First-principles data

compound	symmetry	theory	heat of formation [eV per atom]
Zr₂Ge	I4/mmm	DFT (r2SCAN)	-0.7